First-principles data

DFT (PBE) run on Mo6C5 in C2/m finished: cell volume = 250.9 Å³, number of formula units Z = 2
DFT (LDA) run on BaSrHf2O6 in Fm-3m, #225 finished: volume of the unit cell (40 atoms) = 549.7 Å³, volume per atom = 13.74 Å³
DFT (LDA) run on Nb finished: conventional cell volume (2 atoms) = 34.42 Å³
DFT (PBE) run on PtNi5 in Pmmm finished: conventional cell volume (6 atoms) = 70.82 Å³, volume per atom = 11.80 Å³
GFN1-xTB (tight binding) run on Ga3AlAs4 in Pc finished: conventional cell volume = 374.4 Å³, number of formula units Z = 2
DFT (r2SCAN) run on ScMgNiGa2Al10 in P4mm finished: unit cell volume = 244.9 Å³, number of formula units Z = 1, volume per atom = 16.33 Å³
r2SCAN+D3(BJ) run on Bi2Si3S9 in P63/m finished: cell volume V = 722.0 Å³, number of formula units Z = 2, volume per atom = 25.78 Å³
DFT (r2SCAN) run on Au2Cu in Cmcm, #63 finished: volume of the conventional unit cell (12 atoms) = 188.1 Å³
DFT (r2SCAN) run on Mn3CoSn4 in P4/mmm, #123 finished: unit cell volume (Z = 1) = 148.1 Å³
DFT (LDA) run on Ta3Ir2PdGaAl2 in Amm2, #38 finished: unit cell volume = 272.9 Å³, number of atoms in the cell = 18
PET-OMat-S (machine-learned potential) run on NiWB2 in Pm, #6 finished: cell volume V = 37.84 Å³, number of formula units Z = 1
hybrid DFT (HSE06) run on K4Ca4As3P in I4mm finished: volume of the unit cell = 794.0 Å³, number of formula units Z = 2
HISS run on Nb2Ru in Fmmm finished: cell volume (Z = 4) = 195.2 Å³
DFT (r2SCAN) run on Li3EuCu5 in R32, #155 finished: volume of the unit cell (hexagonal axes) = 838.1 Å³, number of formula units Z = 6, volume per atom = 15.52 Å³
DFT (r2SCAN) run on CaPt5Sn2 in Immm, #71 finished: unit cell volume (Z = 2) = 308.8 Å³, volume per atom = 19.30 Å³
optB88-vdW run on Zr2RuPd in Fm-3m, #225 finished: volume of the conventional unit cell (16 atoms) = 289.8 Å³
DFT (PBEsol) run on BC2P in Pmm2, #25 finished: volume of the unit cell = 32.90 Å³, number of formula units Z = 1
PET-OMat-S (machine-learned potential) run on VCuNi in P-6m2, #187 finished: unit cell volume = 36.03 Å³, number of atoms in the cell = 3
r2SCAN+rVV10 run on SrBiInCl6 in P-31c finished: unit-cell volume (18 atoms) = 592.4 Å³
DFT (PBEsol) run on AuPAsI in Pmm2, #25 (remark: doubtful) finished: cell volume V = 91.98 Å³, number of atoms in the cell = 4
DFT (r2SCAN) run on TiMoCu in P4/nmm finished: cell volume V = 86.88 Å³, number of atoms in the cell = 6
AM05 run on HfZrTi2O8 in P-1, #2 finished: unit-cell volume = 137.4 Å³, number of formula units Z = 1
DFT (PBEsol) run on Rh2ZnB in Cmcm finished: unit cell volume (Z = 4) = 186.6 Å³
DFT (r2SCAN) run on orthorhombic LaGaO3 finished: volume of the unit cell (20 atoms) = 236.4 Å³
DFT (r2SCAN) run on Rh2PdH5 in P3m1 finished: unit cell volume = 59.44 Å³, number of atoms in the cell = 8, volume per atom = 7.430 Å³
revPBE run on ZnSnSb2 in I-42d, #122 finished: volume of the unit cell (Z = 4) = 537.0 Å³
DFT (PBEsol) run on MgCdSi in I-4m2, #119 finished: unit-cell volume = 129.3 Å³, number of formula units Z = 2
DFT (PBEsol) run on InBAlAs3 in Imm2, #44 finished: conventional cell volume = 252.9 Å³, number of atoms in the cell = 12
DFT (r2SCAN) run on Be5NiN3 in P-6m2, #187 finished: unit cell volume (9 atoms) = 67.05 Å³
WC run on BaMgC2N4 in R-3m finished: volume of the conventional unit cell (hexagonal axes) = 370.9 Å³, number of formula units Z = 3
vdW-DF3-opt2 run on WMoTaC3 in P-6, #174 finished: cell volume V (Z = 1) = 64.27 Å³
mBEEF run on Pd4S in P-42_1c, #114 finished: conventional cell volume = 147.0 Å³, number of atoms in the cell = 10